Q: What does r²SCAN give for FeVO3 [Pnma]?
A: The net magnetic moment is 0.00 μB/formula unit.

Task: estimate the r²SCAN+rVV10 result for IrTe$_{3}$ [#14].
Answer: net magnetic moment 0.00 μB/formula unit

Task: estimate the r²SCAN result for NiLi$_{2}$As [#129].
Answer: net magnetic moment 0.00 μB/formula unit

Q: What does r²SCAN give for Pt$_{5}$B$_{2}$ [#15]?
A: The net magnetic moment is 0.00 μB/formula unit.

Task: estimate the GGA-PBEsol result for HfCr4In3 [P4/mmm] (remark: another spin order may be lower).
Answer: net magnetic moment 10.08 μB/formula unit

Q: What does GGA-PBEsol give for NbHf$_{2}$TiO$_{8}$ [#65] (remark: another spin order may be lower)?
A: The net magnetic moment is 0.85 μB/formula unit.

Task: estimate the r²SCAN result for InPtLu [#189].
Answer: net magnetic moment 0.00 μB/formula unit

Q: What does r²SCAN+rVV10 give for TiO$_{2}$ [#137]?
A: The net magnetic moment is 0.00 μB/formula unit.

Q: What does r²SCAN+D4 give for BiThO$_{6}$I [#7]?
A: The net magnetic moment is 0.00 μB/formula unit.

Q: What does r²SCAN+rVV10 give for Hg$_{4}$Na$_{8}$Rb [#139]?
A: The net magnetic moment is 0.00 μB/formula unit.

Task: estimate the GGA-PBEsol result for GaCr [#119].
Answer: net magnetic moment 0.00 μB/formula unit

Task: estimate the WC result for CaCu5-type Co$_{5}$La [#191].
Answer: net magnetic moment 6.99 μB/formula unit